{"compound": "La2NF", "space_group": "R-3m", "method": "DFT (r2SCAN)", "mean Bader charge (La) [e]": 1.39, "mean Bader charge (N) [e]": -1.87, "mean Bader charge (F) [e]": -0.91}